We ran r²SCAN on pyrochlore Ca2Ir2O7 and found that its unit-cell volume is 1058 Å³ and its number of formula units Z is 8. When Zr4RhFe (#97) is calculated with r²SCAN, the unit-cell volume (12 atoms) is 233.1 Å³ and the volume per atom is 19.42 Å³. We ran GGA-PBEsol on ordered GaP0.875As0.125 (#156) and found that its unit-cell volume is 326.4 Å³ and its number of atoms in the cell is 16. We ran r²SCAN on K2LiInAs2 (Cmce) and found that its unit-cell volume (Z = 8) is 1287 Å³ and its volume per atom is 26.81 Å³. When LaPtGe3 (I4mm) is calculated with r²SCAN+SOC, the unit-cell volume (Z = 2) is 202.7 Å³. When HfZrNbN3 (#107) is calculated with MACE-MPA-0 (machine-learned potential), the unit-cell volume (12 atoms) is 140.5 Å³ and the volume per atom is 11.71 Å³. When MgPdAg6 (Fmmm) is calculated with r²SCAN, the unit-cell volume (Z = 4) is 542.4 Å³. We ran LDA on tiemannite (mercury selenide) and found that its unit-cell volume is 225.2 Å³, its number of atoms in the cell is 8 and its volume per atom is 28.15 Å³. When Cd3Se2Te (#156) is calculated with Stillinger-Weber (force field), the unit-cell volume (Z = 1) is 178.1 Å³. When IrPdSi2 (#26) is calculated with MACE-MPA-0 (machine-learned potential), the unit-cell volume is 117.6 Å³, the number of formula units Z is 2 and the volume per atom is 14.70 Å³. When PtNiSi2 (#31) is calculated with LDA, the unit-cell volume (8 atoms) is 106.1 Å³ and the volume per atom is 13.26 Å³. When Na4H4ClF7 (#8) is calculated with HSE06, the unit-cell volume is 398.8 Å³ and the number of formula units Z is 2. When Bi2Te3 (R-3m) is calculated with PET-OMAD-S+D3(BJ) (machine-learned potential), the unit-cell volume (hexagonal axes) is 473.2 Å³ and the number of atoms in the cell is 15. When RuIr2Ag (#156) is calculated with MACE-MPA-0 (machine-learned potential), the unit-cell volume (Z = 1) is 59.91 Å³. When Cd3Hg2Zn2S7 (R3m) is calculated with PET-OMat-S (machine-learned potential), the unit-cell volume (hexagonal axes, 42 atoms) is 1034 Å³ and the volume per atom is 24.63 Å³. When Ag7Sn (#225) is calculated with r²SCAN, the unit-cell volume is 575.5 Å³ and the number of formula units Z is 4.